First-principles data

According to PBEsol, wurtzite AlP in P63mc has a ρ<sub>calc</sub> of 2.351 g cm⁻³, a mean nearest-neighbour distance of 2.367 Å, a lattice parameter along the a axis of 3.862 Å, a c-axis lattice parameter of 6.340 Å and a mean distance between the aluminum site and the 4 closest atoms of 2.369 Å. In the lab, AlP (sphalerite, F-43m) shows a density of 2.36 g/cm³ (X-ray density).